Simulation summary

Formula & Space group & Theory & Remark & Result \\
\hline
Ga2MgGeN4 & Pmm2 & PBEsol & - & conventional cell volume 93.08 Å³; number of formula units Z 1 \\
FeN2 & Pnnm & SCAN+rVV10 & doubtful: it relaxed to a cell whose proportions differ from the given one's by over 8% & conventional cell volume 47.72 Å³; number of formula units Z 2 \\
CuAl & P4/nmm & r2SCAN & - & conventional cell volume 53.04 Å³; number of atoms in the cell 4 \\
ZrHfS2Se2 & Cm & rVV10 & - & conventional cell volume (12 atoms) 292.7 Å³; volume per atom 24.39 Å³ \\
Al18Zn5O32 & R3m & HSE06 & - & conventional cell volume (hexagonal axes, 165 atoms) 1544 Å³ \\
NbS2Cl2 & C2/m & r2SCAN0 & - & conventional cell volume (Z = 4) 458.6 Å³ \\
CuPt-ordered GaInSb2 & - & MACE-MPA-0+D3(BJ) (machine-learned potential) & - & conventional cell volume (hexagonal axes) 380.6 Å³; number of atoms in the cell 12 \\
SnZr2Pb3O9 & Amm2 & PBE & - & conventional cell volume 442.8 Å³; number of atoms in the cell 30; volume per atom 14.76 Å³ \\
rock-salt PbSe & Fm-3m & LDA & - & conventional cell volume (Z = 4) 219.3 Å³ \\
Cs2CaS2 & Ibam & r2SCAN & - & conventional cell volume 762.0 Å³; number of formula units Z 4; volume per atom 38.10 Å³ \\
PbCl4 & I-42m & HSE06+D3 & - & conventional cell volume (Z = 2) 347.7 Å³ \\
epsilon1-Cu3Ge & Pmmn & revTPSS & - & conventional cell volume (Z = 2) 96.88 Å³; volume per atom 12.11 Å³ \\
Cu8W & I4/mmm & r2SCAN+rVV10 & - & conventional cell volume 215.0 Å³; number of formula units Z 2; volume per atom 11.95 Å³ \\
Sc7HfAs4 & I-42m & MS-B86bl & - & conventional cell volume (Z = 2) 483.6 Å³; volume per atom 20.15 Å³ \\
NiV3Si4 & R3 & PBEsol & - & conventional cell volume (hexagonal axes) 299.7 Å³; number of formula units Z 3; volume per atom 12.49 Å³ \\
Mg2Pb & P-3m1 & PET-MAD-S 1.6 (machine-learned potential) & - & conventional cell volume 75.14 Å³; number of atoms in the cell 3 \\